Calculated properties

crystal, space group, system, functional, result
Ge2 Mg1 O6 Sr1, C2/c, -, DFT (r2SCAN), K/μ 1.82; longitudinal sound velocity 6.27 km/s; S-wave velocity VS 3.53 km/s; mean sound velocity vm 3.93 km/s; Debye temperature 504 K; minimum phonon thermal conductivity 1.4 W m⁻¹ K⁻¹
Au1 P1 S1 Se1, P1, -, optB88-vdW, volume per atom 24 Å³ per atom
CdGa2SiAs4, I-42m, -, DFT (r2SCAN), elastic constant C13 52.02 GPa; elastic constant C33 104.2 GPa; elastic constant C44 53.40 GPa; Poisson's ratio from the Hill-averaged bulk and shear moduli 0.255; longitudinal wave speed cL in a polycrystal 4.921 km/s; transverse sound velocity vt of the polycrystalline aggregate 2.822 km/s
Ir1 Li1 Te2, P-3m1, applied [11-20]–[1-100] shear of +2.25%, PET-OMAD-S (machine-learned potential), lowest optical-branch frequency at the BZ center (negative for an imaginary mode) 143.2 1/cm